Cu4Ca3Si2 [#12], (010) facet, 6.0 Å film; r²SCAN; avg. NN distance r_NN 2.522 angstrom; height difference between the highest and lowest nuclei in the film 4.275 angstrom; shortest interatomic distance d_min 2.266 angstrom
InMg2AgSe4 [#8], substitutional zinc on the indium site; HSE (remark: further charges may be stable); (0/1-) defect level above the top of the valence band 0.41 eV; (0/1-) defect level below the bottom of the conduction band 0.75 eV
MoInBiO6 [#163]; r²SCAN; electron effective mass in the ab plane 0.57 m_0; effective electron mass in the c direction 0.79 m_0
PtRb2Br2Cl4 [#139]; r2SCAN+rVV10; energy separation ΔE to the next valence band 0.00 eV
HfTe3(001)/BaB2Se6(001) junction; r2SCAN+rVV10 (remark: this method failed a lab check: work of separation); work of interfacial separation 0.295 J/m2
Al4Fe3Mn [#123]; r²SCAN; vibrational free energy at 50 K 46 meV/atom; vibrational free energy at 100 K 45 meV/atom; vibrational free energy at 200 K 34 meV/atom; vibrational free energy at 298 K 14 meV/atom; vibrational free energy at 600 K -87 meV/atom; vibrational free energy at 1000 K -280 meV/atom
Al3Rh2Mn [#123], +3% biaxial strain in the (110) plane; MACE-MPA-0 (machine-learned potential) (remark: without LO-TO splitting); maximum zone-center phonon frequency (no LO-TO splitting) 322 cm-1
Ga3Au2Ag3 [#63]; r²SCAN; real permittivity ε′ at 633 nm -20; dielectric loss factor ε″ at 633 nm wavelength 22
Ce3O4Br [#63]; r2SCAN+U; hull distance 0.0 meV/atom; calculated density 5.80 g/cm³
Sn4Pd3RhCa2 [#115]; r²SCAN; average QTAIM atomic volume of Ca 14.9 Å^3; average QTAIM atomic volume of Rh 23.0 Å^3; average QTAIM atomic volume of Pd 24.1 Å^3; average QTAIM atomic volume of Sn 23.4 Å^3
C16H13ClOS [#9]; r2SCAN+rVV10 shifted to the HSE06 gap; static index of refraction (electronic only) 1.97; ε_inf 3.87; refractive index at 589 nm 2.18; optical anisotropy Δn in the long-wavelength limit 0.744; birefringence value (Δn) at λ = 589 nm 1.161; energy at which direct absorption first reaches 1 per micrometre 2.72 eV
Ta2CoO6 [#136]; HSE; ε_inf 4.81; real part of the refractive index 2.19; n_max − n_min 0.080; reflectivity below the band gap 0.140; electronic polarizability 13.8 Å³ per formula unit
Zr8Co2Ru [C2/m]; r²SCAN; bulk elastic modulus 118 GPa
ZnBa3ON2 [#123], substitutional aluminum on the zinc site; HSE; (1+/0) defect level above the top of the valence band 1.04 eV; (1+/0) defect level below the bottom of the conduction band 0.25 eV
Cu2MnSiSe4 [I-42m], +0.8% biaxial strain in the (001) plane; M06-SX; largest local magnetic moment (spin contribution) 4.556 μB
PaCs2Cl6 [#225]; HSE; calculated direct band gap 3.41 eV
wurtzite GaP, +1.5% biaxial strain in the (10-10) plane; r2SCAN+D3(BJ)-ATM; lowest optical phonon frequency at Γ (imaginary shown as negative) 83.18 cm-1; ⟨ε_∞⟩ 9.266; n_∞ (orientational average) 3.044; vs experiment: unstrained GaP (phase not stated): electronic permittivity 8.8599 (single crystal, 87 K, infrared optical measurement); unstrained GaP (sphalerite, F-43m): refractive index 3.37
tavorite-type Li2FeVP2O8F2; r2SCAN+U; V_zz(F) 7.70 ×10²¹ V/m²; (V_xx − V_yy)/V_zz at the F site 0.77
ordered Mg0.2Cd0.8Te [#119]; HSE; calculated direct band gap 1.85 eV; calculated band gap with SOC 1.56 eV; calculated lowest direct bandgap including spin-orbit interaction 1.56 eV
CoTiB3 [#63]; GGA-PBEsol; cell volume per atom 8 Å³ per atom
Ga4LaCa [#191], (0001) facet; r2SCAN+rVV10; WF 2.0 eV
GeAs2O4 [P21/c], Ga on Ge's site; r2SCAN with HSE06 band edges; ZPL of the conduction-band-to-defect transition (initial charge state 0) 2.24 eV; d_FC (electron capture, initial charge state 0) 1.38 eV; average phonon energy for electron capture in charge state 0 43 meV; lower limit on the Huang–Rhys factor for electron capture by a center of charge 0 31.7; classical barrier for electron capture by multiphonon emission at a center of charge 0 0.14 eV; photoluminescence peak energy for radiative recombination of a conduction-band electron with the defect in charge state 0 0.87 eV
P63/mcm Mn5Ge3(10-10) on P-4m2 AlInP2(100) [zincblende (110)]; r2SCAN+rVV10 (remark: this method failed a lab check: work of separation); work of interfacial separation 1.24 J/m2
AuPd9Mg2 [#123], neutral antisite magnesium on the palladium sublattice (site 1 of 4), 24-atom cell, from the pure elements; rev-vdW-DF2 (remark: doubtful: it includes the strain energy of another functional's geometry); ΔE_f -1.6 eV